calcium titanium oxide Ca$_{2}$Ti$_{3}$O$_{8}$ [C2/m], hydrogen at an interstitial site (H$_{\mathrm{i}}$), under the most favorable growth conditions for the defect by r²SCAN with HSE06 band edges (remark: further charges may be stable) → defect formation enthalpy with the Fermi energy at midgap -0.16 eV
2H-YCuO2 [P63/mmc] by r2SCAN → Fröhlich polaron constant α of conduction electrons 1.73, polaron binding energy for electrons 98 meV, e⁻ polaron eff. mass 1.1 mₑ, ⟨ħω_LO⟩ 55 meV
GeSi2S6 [C2/c], at 300 K by r2SCAN → frequency ω at which the normalized cumulative κ$_{L}$ reaches 50% 41 cm-1, frequency ω at which the normalized cumulative κ$_{L}$ reaches 90% 134 cm-1
calcium tin oxide Ca$_{6}$SnO$_{8}$ [Fm$\bar{3}$m] by r2SCAN → average volume per atom 14.4 Å³/atom
lanthanum platinum phosphide La$_{3}$Pt$_{4}$P$_{4}$ [Immm] by r2SCAN → formation enthalpy -1.31 eV per atom
Al$_{4}$GaPAs$_{4}$ [R3m] by PBEsol → ρ 3.785 g/cm^3, avg. NN distance r$_{NN}$ 2.425 Å, lattice parameter a 3.980 Å, lattice parameter c 48.76 Å, ⟨d$_{NN}$⟩ (Al site, 4-fold coordination) 2.441 Å
CaLa$_{2}$MgNi intermetallic [P4/mmm] by r2SCAN → absorptive part of the interband relative permittivity at 3 eV 8.1, absorptive part of the interband relative permittivity at 5 eV 4.2
Mn3PdF8 [R-3], start: r²SCAN by G0W0@r²SCAN → E$_{g}$ (G0W0/r2SCAN) 2.79 eV, spin-conserving E$_{g}$^dir (G0W0/r²SCAN) 2.95 eV, spin splitting of the conduction band edge (r2SCAN+G0W0) 2.11 eV, energy separation between the spin-up and spin-down valence band maxima in single-shot GW starting from r2SCAN 1.17 eV
BaSeO$_{3}$ [P2$_{1}$/m], CB electrons by r²SCAN with spin–orbit coupling → (PF/τ)_max (300 K) 10 ×10¹⁰ W/(m K² s), (PF/τ)_max (600 K) 23 ×10¹⁰ W/(m K² s), (PF/τ)_max (900 K) 34 ×10¹⁰ W/(m K² s)
chalcopyrite ZnSnP$_{2}$ [I$\bar{4}$2d], native tin interstitial (Sn$_{\mathrm{i}}$), under the most favorable growth conditions for the defect by r²SCAN with HSE06 band edges → formation energy (charge +4, Fermi level at VBM) 1.76 eV, formation energy (charge +3, Fermi level at VBM) 2.02 eV, formation energy (charge +1, Fermi level at VBM) 3.28 eV, formation energy (charge 0, Fermi level at VBM) 3.73 eV
MgAu contact on β-Ga$_{2}$O$_{3}$(001) by r2SCAN → areal energy density of the interface -1.67 J/m2
TaGa2Al [I4/mmm] by r2SCAN → number of electrons in occupied 5d states per Ta atom 4.5, DOS-weighted average of E − E$_{F}$ over occupied Ta 5d states -2.78 eV, number of electrons in occupied 4s states per Ga atom 0.9, DOS-weighted average of E − E$_{F}$ over occupied Ga 4s states -7.66 eV, number of electrons in occupied 4p states per Ga atom 2.2, DOS-weighted average of E − E$_{F}$ over occupied Ga 4p states -4.61 eV
Ca$_{2}$ICl$_{3}$ [Cm] by r²SCAN+rVV10 → softest optical mode frequency at q = 0 (negative if unstable) 21.46 cm-1
SrHg(100) deposited on cubic carbon(100) by r²SCAN+rVV10 → minimum distance across the interface d$_{min}$ 2.55 Å
InAlVCl6 [P-31c] by r²SCAN+U+rVV10 → m$_{e}$* in the ab plane 1.8 mₑ, electron effective mass m$_{e}$* along the c direction 0.90 mₑ
strontium calcium tin oxide SrCaSn$_{2}$O$_{6}$ [Pmc2$_{1}$] by r2SCAN → conduction-band effective mass 0.40 mₑ